Within phonons at Γ and the response to a field (r²SCAN+rVV10), TlTeI3 (P1, #1) is found to have a static permittivity, as AMSET was given it of 17.3 and a polar phonon's effective energy of 10 meV.